Calculated properties

Li$_2$ThSnS$_4$ [P2/m] by HSE06 hybrid DFT => calculated electronic band gap 1.55 eV
Ir2CoGa [P4/mmm] by r2SCAN meta-GGA (remark: not the ground state; doubtful) => ΔE$_f$ -0.17 eV per atom
GdMgPt [P$\bar{6}$2m] by r2SCAN meta-GGA => ε$_2$ at 3 eV excluding the intraband (Drude) term 8.0, ε$_2$ at 5 eV excluding the intraband (Drude) term 7.5
Sc4Sb2AsTe [P2/m] by r2SCAN meta-GGA => elastic tensor component C$_{11}$ 133 GPa, elastic tensor component C$_{12}$ 38.9 GPa, elastic tensor component C$_{13}$ 51.8 GPa, elastic tensor component C$_{22}$ 133 GPa, elastic tensor component C$_{23}$ 51.2 GPa, elastic tensor component C$_{33}$ 122 GPa
Sr$_3$Ag$_3$Zn$_8$ [Immm] by r2SCAN meta-GGA => elastic tensor component C$_{11}$ 90.9 GPa, elastic tensor component C$_{12}$ 41.9 GPa, elastic tensor component C$_{13}$ 42.8 GPa, elastic tensor component C$_{22}$ 68.1 GPa, elastic tensor component C$_{23}$ 45.3 GPa, elastic tensor component C$_{33}$ 84.4 GPa
PdF$_4$ (palladium tetrafluoride) [Fdd2], at T = 300 K by r2SCAN meta-GGA => lattice thermal conductivity 3.9 W m⁻¹ K⁻¹, lattice contribution to thermal conductivity in the isotopically pure limit 4.0 W m⁻¹ K⁻¹, phonon thermal conductivity for a grain size of 100 nm 2.9 W m⁻¹ K⁻¹, lattice thermal diffusivity 1.5 mm²/s, ρc_v 2.65 MJ/(m³ K), specific-heat-weighted anharmonic phonon linewidth in percent of frequency 2.3
ZnGa$_2$S$_4$ (zinc thiogallate) [P$\bar{4}$2m], Mg-for-Ga substitution, growth conditions giving the lowest defect formation energy by r2SCAN with HSE06 band edges (remark: further charges may be stable) => ΔE$_f$(q = 0) with the Fermi energy at the VBM 1.44 eV, ΔE$_f$(q = -1) with the Fermi energy at the VBM 2.12 eV
Mg$_3$Rh$_2$PdIn$_3$ [P$\bar{6}$2m] by r2SCAN meta-GGA => compression modulus 102 GPa
C$_7$H$_7$KO$_6$S (010) [P$\bar{1}$], H-terminated, with O beneath by r2SCAN+rVV10 => vertical relaxation of surface hydrogen (negative towards the centre of the slab) -0.24 Å
Bi$_3$GeS$_6$ [Cmc2$_1$] by HSE06 hybrid DFT => calculated electronic band gap 0.00 eV
tetragonal pentatantalum trisilicide by r2SCAN meta-GGA => ħω_max 61 meV
BiRuO$_4$ [C2/c] by r2SCAN meta-GGA => elastic tensor component C$_{11}$ 272 GPa, elastic tensor component C$_{12}$ 68.5 GPa, elastic tensor component C$_{13}$ 57.9 GPa, elastic tensor component C$_{22}$ 194 GPa, elastic tensor component C$_{23}$ 86.5 GPa, elastic tensor component C$_{33}$ 156 GPa
NiB$_{12}$H$_{12}$ [C2/c] by HSE06 hybrid DFT => calculated electronic band gap 3.55 eV
Cr$_5$As [C2/m] by r2SCAN meta-GGA => average atomic basin volume of chromium from Bader analysis 13.1 Å^3, average atomic basin volume of arsenic from Bader analysis 19.3 Å^3
La$_2$Pd$_3$PtSn$_4$ [P$\bar{4}$m2] by r2SCAN meta-GGA => Fermi-level density of states 0.54 per eV per atom
Bi$_3$O$_2$(PO$_4$)$_2$ [P$\bar{1}$] by r2SCAN meta-GGA => magnetization M 0.00 Bohr magnetons per atom
Ba$_2$GaF$_8$ [P$\bar{1}$] by r2SCAN meta-GGA => Fermi-level DOS projected onto Ba 5d orbitals (per eV per Ba atom) 0.025, Fermi-level DOS projected onto Ga 4s orbitals (per eV per Ga atom) 0.003, Fermi-level DOS projected onto Ga 4p orbitals (per eV per Ga atom) 0.007, Fermi-level DOS projected onto F 2p orbitals (per eV per F atom) 0.81
TaCoGe [Pnma] by HSE06 hybrid DFT => calculated electronic band gap 0.00 eV
Ag$_2$TcBr$_6$ [R$\bar{3}$] by r2SCAN+rVV10 shifted to the HSE06 gap => long-wavelength refractive index 2.37, high-frequency relative permittivity 5.64, real part of the complex refractive index at 589 nm 2.98, double refraction at long wavelengths 0.128, optical anisotropy Δn (589 nm) 0.454, optical absorption edge at 1 μm⁻¹ (direct transitions only) 2.11 eV
TaCrRh6 [P4/mmm] by r2SCAN meta-GGA => magnitude of m$_s$(Cr) with SOC 2.76 μ_B
SrAgIn$_2$Sn [I4mm] by r2SCAN+SOC => ΔE$_f$ -0.44 eV per atom
VRhZn [P4/nmm], ε$_{biax}$ = -3% in the (001) plane by vdW-DF3-opt2 => ΔE vs. the undeformed cell 18.66 meV per atom, average in-plane stress (σ$_{xx}$ + σ$_{yy}$)/2 (tensile > 0) -7.167 GPa
Fe$_3$O$_2$F$_4$ [C2/m] by HSE06 hybrid DFT => maximum absolute local magnetic moment on Fe (atomic-sphere integration) 4.02 μ_B, maximum absolute local magnetic moment on O (atomic-sphere integration) 0.20 μ_B
cubic lead scandium tantalate [Fm$\bar{3}$m] by HSE06 hybrid DFT => calculated direct band gap 3.65 eV, crystallographic density D$_x$ 9.13 g/cm^3, E$_{compound}$ − E$_{competing}$ phases 51 meV per atom